Crystal  Space group  Functional  Remark  Result
C<sub>12</sub>H<sub>12</sub>O<sub>3</sub>SeW  P-1, #2  r2SCAN+rVV10  -  formation energy relative to the convex hull 274 meV/atom; crystal binding energy relative to isolated atoms 5.02 eV atom⁻¹; density ρ 2.51 g cm⁻³; E<sub>form</sub> (SOC) -0.181 eV atom⁻¹
EuPdIn<sub>4</sub>  Cmcm, #63  r2SCAN  -  logarithmic derivative of the magnetic moment with respect to volume 0.02; K 60.4 GPa
amorphous HfZrLaO<sub>x</sub> (Hf:Zr:La = 52:39:9)  -  r2SCAN+rVV10  a learned potential made the glass  density ρ 7.60 g cm⁻³
CaP<sub>4</sub>O<sub>11</sub>  Cmce, #64  r2SCAN  -  distance between the nearest phosphorus and oxygen atoms 1.45 Å; distance between the nearest calcium and oxygen atoms 2.28 Å